When Sc2ZnAl3 (space group Fmmm) is calculated with DFT-r2SCAN, the 3d-projected electron count per Sc site in the occupied bands is 2.0, the EF-referenced center of mass of the occupied Sc 3d partial DOS is -1.64 eV, the 3d-projected electron count per Zn site in the occupied bands is 9.9, the EF-referenced center of mass of the occupied Zn 3d partial DOS is -7.57 eV, the 3p-projected electron count per Al site in the occupied bands is 2.6 and the EF-referenced center of mass of the occupied Al 3p partial DOS is -2.94 eV.